DFT results

Hf$_2$Se [P6$_3$/mmc] by r2SCAN+rVV10 => conventional cell volume (6 atoms) 123.9 Å³, volume per atom 20.65 Å³
ReIn$_6$O$_{12}$ [R$\bar{3}$] by r2SCAN => conventional cell volume (hexagonal axes) 701.7 Å³, number of formula units Z 3, volume per atom 12.31 Å³
Na2CaBr4 [C2/m] by r2SCAN => volume of the unit cell 425.2 Å³, number of formula units Z 2
B32 ZnLi by PET-OMAD-S (machine-learned potential) => volume of the conventional unit cell 221.9 Å³, number of formula units Z 8
WTa$_2$Ge$_6$ [C222] by PBEsol => conventional cell volume (Z = 2) 279.4 Å³
Pb$_2$SeTe [P4mm] by PBEsol => unit cell volume 125.1 Å³, number of formula units Z 1, volume per atom 31.27 Å³
WSi$_3$C$_4$ [P3m1] by PET-OMAD-S (machine-learned potential) => unit cell volume (Z = 1) 87.44 Å³
hcp Li by PBEsol => conventional cell volume 40.36 Å³, number of atoms in the cell 2
WV$_4$Zr [F$\bar{4}$3m] by PET-MAD-S 1.6 (machine-learned potential) => conventional cell volume 367.0 Å³, number of atoms in the cell 24
GaZn$_2$PN$_4$ [I$\bar{4}$] by HSE06 => cell volume V (Z = 2) 169.9 Å³
W$_2$TaB$_6$ [P6/mmm] by PBEsol => unit-cell volume 79.39 Å³, number of formula units Z 1
VWSi$_2$C$_4$ [P3m1] by SevenNet-0 (machine-learned potential) => volume of the unit cell 89.52 Å³, number of formula units Z 1